First-principles data

At the r2SCAN level, sodium hexafluoroplumbate(IV) (Na2PbF6) (space group P-31m, no. 162) shows a mean Bader charge (Na) of 0.91 e, a mean Bader charge (Pb) of 2.53 e and a mean Bader charge (F) of -0.72 e.

According to r2SCAN+rVV10, C16H12HgN6O4 (space group P-1, no. 2) has a mean Bader charge (Hg) of 0.94 e, a mean Bader charge (C) of 0.26 e, a mean Bader charge (O) of -0.59 e, a mean Bader charge (N) of -0.67 e and a mean Bader charge (H) of 0.10 e.

At the r2SCAN level, Mg3Rh3CuGa2 (space group P-62m, no. 189) shows a mean Bader charge (Mg) of 1.59 e, a mean Bader charge (Rh) of -1.21 e, a mean Bader charge (Cu) of -1.12 e and a mean Bader charge (Ga) of 0.00 e.

According to r2SCAN+rVV10, Fr6OTe2 (space group P-3m1, no. 164) has a mean Bader charge (Fr) of 0.72 e, a mean Bader charge (O) of -1.48 e and a mean Bader charge (Te) of -1.43 e.

According to r2SCAN, AgAu3Zn2 (space group Cmmm) has a mean Bader charge (Ag) of 0.20 e, a mean Bader charge (Au) of -0.49 e and a mean Bader charge (Zn) of 0.63 e.

According to r2SCAN, Mg5Pt6Ag (space group Immm, no. 71) has a mean Bader charge (Mg) of 1.63 e, a mean Bader charge (Pt) of -1.35 e and a mean Bader charge (Ag) of -0.04 e.

At the r2SCAN level, CsCl-type YTl (space group Pm-3m, no. 221) shows a mean Bader charge (Y) of 1.47 e and a mean Bader charge (Tl) of -1.47 e.

According to r2SCAN+rVV10, C10H5F5Fe (space group P21/m) has a mean Bader charge (Fe) of 0.78 e, a mean Bader charge (C) of 0.21 e, a mean Bader charge (H) of 0.10 e and a mean Bader charge (F) of -0.68 e.

According to r2SCAN, SrSbS3 (space group Pnma, no. 62) has a mean Bader charge (Sr) of 1.55 e, a mean Bader charge (Sb) of 1.41 e and a mean Bader charge (S) of -0.99 e.

According to r2SCAN, Li2CeF6 (space group P-31m) has a mean Bader charge (Li) of 0.92 e, a mean Bader charge (Ce) of 2.67 e and a mean Bader charge (F) of -0.75 e.

At the r2SCAN level, Ta3NbOs2 (space group Cmmm) shows a mean Bader charge (Ta) of 1.00 e, a mean Bader charge (Nb) of 0.23 e and a mean Bader charge (Os) of -1.61 e.

According to r2SCAN, CuZn2Ga8 (space group P4/mmm, no. 123) has a mean Bader charge (Cu) of -0.33 e, a mean Bader charge (Zn) of 0.11 e and a mean Bader charge (Ga) of 0.01 e.

At the r2SCAN level, LaYSc2 (space group Fm-3m) shows a mean Bader charge (La) of 0.28 e, a mean Bader charge (Y) of 0.78 e and a mean Bader charge (Sc) of -0.53 e.

At the r2SCAN+U level, BaNpMoO6 (space group C2, no. 5) shows a mean Bader charge (Ba) of 1.70 e, a mean Bader charge (Np) of 2.76 e, a mean Bader charge (Mo) of 2.37 e and a mean Bader charge (O) of -1.14 e.

According to r2SCAN+rVV10, Na3CePa2Se6 (space group C2/m, no. 12) has a mean Bader charge (Na) of 0.86 e, a mean Bader charge (Ce) of 1.69 e, a mean Bader charge (Pa) of 1.90 e and a mean Bader charge (Se) of -1.35 e.

At the r2SCAN level, LaMg11Pt (space group C2/m, no. 12) shows a mean Bader charge (La) of 1.09 e and a mean Bader charge (Pt) of -6.37 e.

According to r2SCAN, Ba2Sr2PdAu2 (space group C2/m, no. 12) has a mean Bader charge (Ba) of 1.15 e, a mean Bader charge (Sr) of 1.19 e, a mean Bader charge (Pd) of -1.63 e and a mean Bader charge (Au) of -1.52 e.

According to r2SCAN, Li2Pt3B (space group P4332, no. 212) has a mean Bader charge (Li) of 0.87 e, a mean Bader charge (Pt) of -0.66 e and a mean Bader charge (B) of 0.25 e.

At the r2SCAN level, HfZr2N (space group Cmc21, no. 36) shows a mean Bader charge (Hf) of 0.54 e, a mean Bader charge (Zr) of 0.76 e and a mean Bader charge (N) of -1.97 e.

According to r2SCAN+rVV10, Tl2BiScS4 (space group P2/m, no. 10) has a mean Bader charge (Tl) of 0.61 e, a mean Bader charge (Bi) of 1.37 e, a mean Bader charge (Sc) of 1.88 e and a mean Bader charge (S) of -1.12 e.

At the r2SCAN+rVV10 level, PbInSe2Br (space group P21/m) shows a mean Bader charge (Pb) of 0.97 e, a mean Bader charge (In) of 1.23 e, a mean Bader charge (Se) of -0.81 e and a mean Bader charge (Br) of -0.59 e.

According to r2SCAN+rVV10, Cu2CdSnTe4 (space group I-42m, no. 121) has a mean Bader charge (Cu) of 0.22 e, a mean Bader charge (Cd) of 0.56 e, a mean Bader charge (Sn) of 0.76 e and a mean Bader charge (Te) of -0.44 e.

According to r2SCAN+rVV10, C9H9BrCuN5 (space group P-1, no. 2) has a mean Bader charge (Cu) of 0.70 e, a mean Bader charge (C) of 0.24 e, a mean Bader charge (N) of -0.61 e, a mean Bader charge (H) of 0.09 e and a mean Bader charge (Br) of -0.64 e.

According to r2SCAN+rVV10, Hg5S4Cl2 (space group Cm, no. 8) has a mean Bader charge (Hg) of 0.67 e, a mean Bader charge (S) of -0.56 e and a mean Bader charge (Cl) of -0.54 e.